- La4Mg (space group I4/m, no. 87): r2SCAN electrons per atom (filled shells, La 5d) 2.5, band centre from the Fermi level (filled shells, La 5d) -0.87 eV, electrons per atom (filled shells, La 4f) 0.1, band centre from the Fermi level (filled shells, La 4f) -0.55 eV
- PbFCl-type NdSF: r2SCAN electrons per atom (filled shells, Nd 5d) 1.5, band centre from the valence band top (filled shells, Nd 5d) -3.60 eV, electrons per atom (filled shells, S 3p) 4.7, band centre from the valence band top (filled shells, S 3p) -1.58 eV, electrons per atom (filled shells, F 2p) 5.6, band centre from the valence band top (filled shells, F 2p) -5.50 eV
- LiHgSnI3 (space group P21/m): r2SCAN+rVV10 electrons per atom (filled shells, Hg 5d) 10, band centre from the valence band top (filled shells, Hg 5d) -5.12 eV, electrons per atom (filled shells, Sn 5s) 2.0, band centre from the valence band top (filled shells, Sn 5s) -5.66 eV, electrons per atom (filled shells, Sn 5p) 1.7, electrons per atom (filled shells, I 5p) 5.4
- Y2Cu3Zn4 (space group Fmmm): r2SCAN electrons per atom (filled shells, Y 4d) 2.7, band centre from the Fermi level (filled shells, Y 4d) -2.35 eV, electrons per atom (filled shells, Cu 3d) 9.8, band centre from the Fermi level (filled shells, Cu 3d) -3.26 eV, electrons per atom (filled shells, Zn 3d) 10, band centre from the Fermi level (filled shells, Zn 3d) -7.64 eV
- Hf2Zr3NbN6 (space group C2/m, no. 12): r2SCAN electrons per atom (filled shells, N 2p) 4.1, band centre from the Fermi level (filled shells, N 2p) -5.64 eV
- Sc3Ru2Zn (space group P-3m1): r2SCAN electrons per atom (filled shells, Sc 3d) 1.9, band centre from the Fermi level (filled shells, Sc 3d) -1.95 eV, electrons per atom (filled shells, Ru 4d) 7.6, band centre from the Fermi level (filled shells, Ru 4d) -2.01 eV, electrons per atom (filled shells, Zn 3d) 9.9, band centre from the Fermi level (filled shells, Zn 3d) -7.43 eV
- Au2GeS3 (space group Cmc2_1, no. 36): r2SCAN+rVV10 electrons per atom (filled shells, Au 5d) 9.6, band centre from the valence band top (filled shells, Au 5d) -3.44 eV, electrons per atom (filled shells, Ge 4s) 1.2, band centre from the valence band top (filled shells, Ge 4s) -11.03 eV, electrons per atom (filled shells, Ge 4p) 2.2, electrons per atom (filled shells, S 3p) 4.5
- Ta5Al3 (space group C2/m): r2SCAN electrons per atom (filled shells, Ta 5d) 4.1, band centre from the Fermi level (filled shells, Ta 5d) -2.00 eV, electrons per atom (filled shells, Al 3p) 2.4, band centre from the Fermi level (filled shells, Al 3p) -2.92 eV
- C2H5FeN2O2S (space group P21/c): r2SCAN+rVV10 electrons per atom (filled shells, Fe 3d) 6.5, band centre from the valence band top (filled shells, Fe 3d) -1.92 eV, electrons per atom (filled shells, C 2p) 3.1, band centre from the valence band top (filled shells, C 2p) -4.97 eV, electrons per atom (filled shells, O 2p) 3.9, band centre from the valence band top (filled shells, O 2p) -6.13 eV
- Ca2MgPt4Zn3 (space group P-4m2): r2SCAN electrons per atom (filled shells, Pt 5d) 9.4, band centre from the Fermi level (filled shells, Pt 5d) -3.14 eV, electrons per atom (filled shells, Zn 3d) 10, band centre from the Fermi level (filled shells, Zn 3d) -7.25 eV
- monoclinic TlGaSe2 (space group C2/c): r2SCAN+rVV10 electrons per atom (filled shells, Tl 6s) 1.9, band centre from the valence band top (filled shells, Tl 6s) -4.65 eV, electrons per atom (filled shells, Tl 6p) 0.9, electrons per atom (filled shells, Ga 4s) 1.0, band centre from the valence band top (filled shells, Ga 4s) -7.36 eV, electrons per atom (filled shells, Ga 4p) 1.8
- Ru3Ir5 (space group Cmmm, no. 65): r2SCAN electrons per atom (filled shells, Ru 4d) 7.2, band centre from the Fermi level (filled shells, Ru 4d) -3.27 eV, electrons per atom (filled shells, Ir 5d) 7.8, band centre from the Fermi level (filled shells, Ir 5d) -3.94 eV